First-principles data

According to DFT (r2SCAN), ZnSc$_4$Hf(AsO$_4$)$_6$ (Imm2) has a unit cell volume (72 atoms) of 827.3 Å³. According to r²SCAN+rVV10, Hf$_4$Fe$_2$Bi$_5$ (P2/m) has a conventional cell volume (Z = 1) of 297.4 Å³ and a volume per atom of 27.04 Å³. According to vdW-DF3-opt2, CaLaAl$_2$Si$_2$ (C2/m) has a volume of the conventional unit cell (Z = 2) of 268.2 Å³. At the r²SCAN+U level, Ni$_2$SiO$_4$ spinel shows a conventional cell volume (Z = 8) of 523.0 Å³.